Calculated properties

[PBE+U] Gd5Pd2In4 [Pbam]: unit cell volume = 559.9 Å³, number of formula units Z = 2